DFT results

1. MoLi₂O₄ in R3̄: DFT (r2SCAN) average QTAIM atomic volume of Li 3.1 Å^3, average QTAIM atomic volume of Mo 11.0 Å^3, average QTAIM atomic volume of O 18.3 Å^3
2. In₅Ba in P6/mmm: DFT (r2SCAN) K0 34 GPa
3. Rb3LaCl6 in R-3: r2SCAN+rVV10 Cl quadrupolar coupling magnitude 3.23 MHz, highest Cl NQR frequency 1.66 MHz
4. Nb₃ScC₂P₂ in P3m1, -0.5% [11̄00] uniaxial strain: PBEsol+DMFT maximum PM-phase persistent d-shell moment 0.040 μB, highest instantaneous on-site magnetic moment of the d electrons 1.684 μB, quasiparticle mass enhancement factor m*/mb 1.061